| formula | symmetry | method | shear modulus [GPa] | Young's modulus [GPa] | Poisson ratio | density [g/cm³] | hydrostatic bulk modulus [GPa] | universal anisotropy index |
|---|---|---|---|---|---|---|---|---|
| Sr3LaPt2 | C2/m | r2SCAN meta-GGA | 13.0 | 33.7 | 0.30 | 6.06 | 26.8 | 0.87 |